Q: What does PBEsol, quasi-harmonic to first order give for wurtzite SiC?
A: The mean linear thermal expansion at 300 K by PBEsol is 2.4 10⁻⁶/K, the mean linear thermal expansion from 300 to 1000 K by PBEsol is 4.2 10⁻⁶/K, the mean Grüneisen parameter at 300 K by PBEsol is 0.71 and the thermal pressure coefficient at 300 K by PBEsol is 1.55 MPa/K.
Measurements on SiC (6H, P63mc) find a linear thermal expansion coefficient of 4.7 10⁻⁶/K. Measurements on SiC (phase not stated) find a Grüneisen parameter of 0.76 (high-temperature value, thermal expansion).

Q: What does PBEsol, quasi-harmonic to first order give for Lu2SrO4 (space group Cmcm, #63)?
A: The mean linear thermal expansion at 300 K by PBEsol is 9.4 10⁻⁶/K, the mean linear thermal expansion from 300 to 1000 K by PBEsol is 10.5 10⁻⁶/K, the mean Grüneisen parameter at 300 K by PBEsol is 1.50 and the thermal pressure coefficient at 300 K by PBEsol is 3.76 MPa/K.

Task: estimate the PBEsol, quasi-harmonic to first order result for cinnabar HgTe (space group P3121).
Answer: mean linear thermal expansion at 300 K by PBEsol 23.5 10⁻⁶/K and mean Grüneisen parameter at 300 K by PBEsol 1.57
In experiments on HgTe (F-43m), the Grüneisen parameter is 0.46 (high-temperature value, thermal expansion). In experiments on HgTe (zincblende, F-43m), the linear thermal expansion coefficient is 4 10⁻⁶/K (300 K).

Q: What does PBEsol, quasi-harmonic to first order give for Rh7Mg4As6 (space group Im-3m, #229)?
A: The mean linear thermal expansion at 300 K by PBEsol is 10.8 10⁻⁶/K, the mean linear thermal expansion from 300 to 1000 K by PBEsol is 11.5 10⁻⁶/K, the mean Grüneisen parameter at 300 K by PBEsol is 1.91 and the thermal pressure coefficient at 300 K by PBEsol is 4.85 MPa/K.

Q: What does PBEsol, quasi-harmonic to first order give for Zn3NbZr4 (space group Im-3m, #229)?
A: The mean linear thermal expansion at 300 K by PBEsol is 9.7 10⁻⁶/K, the mean linear thermal expansion from 300 to 1000 K by PBEsol is 10.2 10⁻⁶/K, the mean Grüneisen parameter at 300 K by PBEsol is 1.55 and the thermal pressure coefficient at 300 K by PBEsol is 3.43 MPa/K.